Computed values

We ran r²SCAN on intermetallic FeIr2 (space group I4/mmm, tetragonal) and found that its largest magnetic moment from the spin density integrated over an atomic sphere is 3.00 Bohr magnetons.
We ran r2SCAN+U+rVV10 on the potassium bismuth copper bromide KBiCuBr6 (space group C2, monoclinic) and found that its largest magnetic moment from the spin density integrated over an atomic sphere is 0.51 Bohr magnetons.
We ran r²SCAN on intermetallic V3Mo2Au (space group P4/mmm, tetragonal) and found that its largest magnetic moment from the spin density integrated over an atomic sphere is 1.18 Bohr magnetons.
When CsOsF6 (cesium hexafluoroosmate(V)) (space group R-3m, rhombohedral) is calculated with r²SCAN, the largest magnetic moment from the spin density integrated over an atomic sphere is 1.42 Bohr magnetons.